First-principles data

## Mn5Te8 (C2/m)
r2SCAN+rVV10 results
manganese 3d occupation number per atom: 5.4
normalized first moment of the occupied Mn 3d projected density of states about E_F: -3.65 eV
tellurium 5s occupation number per atom: 1.9
normalized first moment of the occupied Te 5s projected density of states about E_F: -11.45 eV
tellurium 5p occupation number per atom: 4.5
normalized first moment of the occupied Te 5p projected density of states about E_F: -3.04 eV

## Ba3Mg3Zn8 (Immm)
r²SCAN results
volume-specific absorption cross-section σ_abs/V of a small sphere in H₂O (400–700 nm): 19 μm²/μm³
volume-specific absorption cross-section σ_abs/V of a small sphere in H₂O (700–1350 nm): 4.0 μm²/μm³

## cubic B6Nd (Pm-3m)
r²SCAN results
ρ: 4.93 g/cc
density of states at the Fermi level: 0.103 per eV per atom
experimental value: density 4.95 g/cm³ (cubic, theoretical density from lattice)

## monoclinic PtS8Ti4 (C2/m)
r²SCAN results
(ρλ)_max (worst transport axis): 67.1 ×10⁻¹⁶ Ω m²

## tetragonal CoPt8 (I4/mmm), (001) biaxial strain, ε = +0.75%
TM results
density of states within about 0.2 eV of the Fermi energy: 1.141 states/eV per atom
spin polarisation of the electronic states near the Fermi level: -15.58 %
largest single-site spin moment (m_max): 2.179 μB

## hexagonal CMgY2 (P6_3/mmc)
r²SCAN results
logarithmic volume derivative of the magnetic moment: 0.27
incompressibility K: 53.0 GPa

## monoclinic Cu2S3SiTeZn (Cm), promethium-on-copper substitution (Pm_Cu), under the most favorable growth conditions for the defect
r2SCAN with HSE06 band edges results
remark: further charges may be stable
formation energy (charge +2, Fermi level at VBM): 1.63 eV
formation energy (charge +1, Fermi level at VBM): 2.69 eV
formation energy (charge 0, Fermi level at VBM): 4.26 eV

## MoSBr (F-43m)
r²SCAN results
calculated band-gap energy: 1.08 eV

## orthorhombic Cu2O5S (Fddd)
r2SCAN+U results
modulus of elasticity in shear: 36 GPa
E: 98 GPa

## pseudowollastonite (CaO3Si) (C2/c), chlorine-on-oxygen substitution (Cl_O), 8f site at (0.15, 0.15, 0.19)
r2SCAN with HSE06 band edges results
E_ZPL (hole capture, initial charge -1): 4.24 eV
lattice relaxation energy for hole capture by the -1 charge state: 2.08 eV
average vibrational quantum for hole capture by a center of charge -1: 61 meV
classical barrier ΔE_b for non-radiative hole capture in the -1 charge state: 0.56 eV
E_em (radiative h⁺ capture, initial charge -1): 2.16 eV
free-to-bound emission linewidth at 300 K (hole capture in charge state -1): 0.92 eV

## Cu2CdO4 (I41/amd)
r2SCAN + SOC results
remark: The undoped crystal's own electrons and holes change the coefficient by 10 μV/K or more up to 10¹⁹ per cm³ at 600 K and up to 10²⁰ at 900 K, and the second set's often at heavier doping and lower temperature too. Those values, of which some even have their sign reversed, hang on the gap, and on giving electrons and holes the same relaxation time. r2SCAN usually makes a gap too narrow. HSE06 gives these bands a gap of 2.40 eV
S (undoped, 600 K): -364 μV/K
S (undoped, 900 K): -280 μV/K

## orthorhombic B7Mg(110) slab (Imma), Mg termination above 2 B, from the bulk band edges
HSE results
surface IP: 5.23 eV